Simulation summary

| formula | space group | system | experiment | method | remark | result |
|---|---|---|---|---|---|---|
| ordered Rb0.5K0.5HgF3 | No. 26 | - | - | DD-r²SCANH with spin-orbit coupling | - | computed band gap 4.90 eV |
| MgAl2Ti3O10 | No. 8 | - | - | DFT-r2SCAN | - | bulk modulus 189 GPa |
| HfPd9Cu2 | No. 123 | - | - | DFT-r2SCAN | - | shear modulus 56.5 GPa; Young's modulus 153 GPa; Poisson ratio 0.36; density 11.8 g/cm³; hydrostatic bulk modulus 179 GPa; universal anisotropy index 1.4 |
| NbW3TiC5 | No. 156 | - | - | WC | - | magnetic moment 0.00 μB per atom |
| Sc4MgRu2Ga | No. 166 | - | - | DFT-r2SCAN | - | mean interband ε2 from 800 to 2500 nm 36 |
| ZrNiAl | No. 189 | (0001) face, no spin | - | DFT-r2SCAN | - | surface energy 2.17 J/m² |
| BiSbSe3 | No. 62 | (103) face, terminated by Se (out of BiSbSe) over Sb, Se, Bi, Se and Se, from the bulk band edges | - | DFT-HSE06 | - | surface electron affinity 4.18 eV |
| C4H10N4O2 | No. 2 | at 4 GPa | - | TASK | doubtful | hole mass (harmonic mean over directions) 6.913 m_e |
| Pt2S3 | R-3m | - | - | r²SCAN+rVV10 | - | states at Fermi level with spin-orbit coupling 0.21 per eV per atom; cohesive energy with spin-orbit coupling 4.46 eV/atom |
| Ba2SrO3 | No. 71 | La atom occupying a Ba lattice site (LaBa) | - | r²SCAN with HSE06 band edges | further charges may be stable | transition level above valence band (+1/0) 3.54 eV; transition level below conduction band (+1/0) 0.00 eV |
| ZnGeN2 | I-42d | - | - | DFT-r2SCAN | signs depend on the cell's orientation | piezoelectric stress coefficient (e14) 0.40 C/m²; piezoelectric stress coefficient (e36) 0.34 C/m² |
| Ag5IF4 | No. 12 | - | - | DFT-r2SCAN | - | distance to the next valence band 0.09 eV |
| CrTeBr | No. 156 | - | - | r²SCAN+rVV10 | - | formation energy -0.74 eV per atom |
| antifluorite Mg2Ge | Fm-3m | +2% biaxial strain in the (111) plane, other dimensions held | unstrained Mg2Ge (antifluorite, Fm-3m): band gap 0.54 eV (298 K, indirect) | DFT-HSE06 | - | computed band gap 0.47 eV |
| Fr2RaNb2O7 | C2/m | - | - | DFT-r2SCAN | - | bulk modulus 39 GPa |
| Y2Pd3PtGa4 | No. 115 | - | - | DFT-r2SCAN | - | interband ε2 (3 eV) 6.7; interband ε2 (5 eV) 6.6 |
| Zr3Sn | Pmmn | - | - | DFT-r2SCAN | - | lattice constant a 5.141 Å; lattice constant b 6.110 Å; lattice constant c 5.710 Å; density 7.265 g/cm³; mean distance to the nearest neighbour 3.053 Å |
| CuAu-ordered GaAs0.5P0.5 | No. 115 | O atom occupying an As lattice site (OAs) | - | r²SCAN with HSE06 band edges | - | zero phonon line (hole capture at charge 0) 1.02 eV; relaxation energy (hole capture at charge 0) 0.12 eV; emission peak if radiative (hole capture at charge 0) 0.90 eV; emission width at 300 K (hole capture at charge 0) 0.18 eV |
| CuGaTeSe | No. 24 | n-type carriers | - | r²SCAN + SOC | The undoped crystal's own electrons and holes change the coefficient by 10 μV/K or more up to 10¹⁸ per cm³ at 900 K, and the second set's often at heavier doping and lower temperature too. Those values hang on the gap, and on giving electrons and holes the same relaxation time. r2SCAN usually makes a gap too narrow. HSE06 gives these bands a gap of 1.09 eV | highest power factor over relaxation time (300 K) 3.4 ×10¹⁰ W/(m K² s); highest power factor over relaxation time (600 K) 13 ×10¹⁰ W/(m K² s); highest power factor over relaxation time (900 K) 26 ×10¹⁰ W/(m K² s) |
| Ba2AuN | No. 166 | - | - | r²SCAN+rVV10 | - | energy above hull 39 meV/atom; cohesive energy 3.96 eV/atom; density 7.32 g/cm³; formation energy with spin-orbit coupling -0.670 eV/atom |
| Mg2Pd5Au5 | No. 12 | - | - | DFT-r2SCAN | - | elastic constant (C44) 68.0 GPa; elastic constant (C55) 63.6 GPa; elastic constant (C66) 62.8 GPa; elastic constant (C15) -1.8 GPa; elastic constant (C25) 0.6 GPa; elastic constant (C35) -2.8 GPa |
| BaGe | Cmcm | - | - | HSE06 + SOC | - | undoped Seebeck coefficient (300 K) -7 μV/K; undoped Seebeck coefficient (600 K) -11 μV/K; undoped Seebeck coefficient (900 K) -16 μV/K |
| CuBe4O5 | No. 115 | - | - | HSE06, on the structure from r²SCAN+U | - | electronic permittivity 3.44 |
| FePS | No. 14 | (100) face, terminated by S over Fe | - | DFT-r2SCAN | - | work function 5.09 eV |
| Cu3Au-type VPt3 | - | (311) face, 5.8 Å film | - | DFT-PBEsol | - | density of states within about 0.2 eV of the Fermi level 1.137 states/eV per atom; spin polarisation near the Fermi level 21.00 %; largest spin moment on one atom 1.013 μB |
| UNpFeIr | No. 216 | - | - | DFT-r2SCAN | - | absorption of a small sphere in water (400 to 700 nm) 8.2 μm²/μm³; absorption of a small sphere in water (700 to 1350 nm) 2.0 μm²/μm³ |
| Fr3TlF6 | No. 14 | - | - | DFT-r2SCAN | - | computed band gap 4.22 eV |
| Ag2GeSeS2 | No. 36 | - | - | HSE06 + SOC | - | undoped Seebeck coefficient (900 K) -572 μV/K |
| β-Cr2N | - | - | band gap 0 eV (metallic, no gap) | DFT-r2SCAN | - | computed band gap 0.00 eV |
| AuI | No. 138 | free holes | - | HSE06 + SOC | - | Seebeck coefficient at 900 K (doping 1e+18 per cm³) 559 μV/K; Seebeck coefficient at 900 K (doping 1e+19 per cm³) 363 μV/K; Seebeck coefficient at 900 K (doping 1e+20 per cm³) 186 μV/K; Seebeck coefficient at 900 K (doping 1e+21 per cm³) 101 μV/K |
| Co4Ti3Al | No. 229 | - | - | PBEsol+DMFT | - | largest lasting moment of a d shell in the paramagnet 0.388 μB; largest instantaneous moment of a d shell 1.608 μB; mass enhancement of the quasiparticles 1.609 |
| K2Li4BiAs | Pmm2 | - | - | PBEsol+D3(BJ) | - | bulk modulus 21 GPa |